Simulation summary

formula; space group; theory; result
MgHfZrAg intermetallic; P4mm; TM; "volume of the unit cell (4 atoms) 82.10 Å³; volume per atom 20.52 Å³"
B2 RhAl; Pm-3m; DFT (PBE); cell volume (Z = 1) 27.26 Å³